- Ba7Ti2Nb4O21 (R-3m, no. 166): r2SCAN meta-GGA electron Fröhlich parameter αe 4.36, polaron binding energy for electrons 288 meV, average energy of the polar longitudinal-optic modes 63 meV
- interface between HfRh and ZnO(000-1): r2SCAN meta-GGA interface energy per unit area -3.25 J/m2
- vertical In2Se3-tet/MoS2 heterostructure of monolayers: r²SCAN+rVV10 interlayer adhesion energy 14.6 meV Å⁻², interlayer distance 3.46 Å, interface dipole energy -0.0439 eV
- AuAsSe (Pca21, no. 29), positive charge carriers (holes): HSE06+SOC thermopower S with 1e+18 carriers/cm³ at 600 K 622 μV K⁻¹, thermopower S with 1e+19 carriers/cm³ at 600 K 436 μV K⁻¹, thermopower S with 1e+20 carriers/cm³ at 600 K 242 μV K⁻¹, thermopower S with 1e+21 carriers/cm³ at 600 K 71 μV K⁻¹
- La2Ni2In (Pbam), dilute Rh solute: r2SCAN meta-GGA (remark: it replaces Ni) solution energy at the solubility limit 0.11 eV, volume change 2.8 Å³ per solute atom
- amorphous Si39Se61: r2SCAN meta-GGA (remark: a learned potential made the glass) low-frequency dielectric constant 6.313
- ScPt(110)/Rb2Se(110) interface: r²SCAN+rVV10 (remark: this method failed a lab check: work of separation) separation work 0.77 J/m2
- La4Y3AlO12 (P-1, no. 2), under biaxial strain of +2.4% in the (100) plane: HSEsol calculated min. direct gap 5.796 eV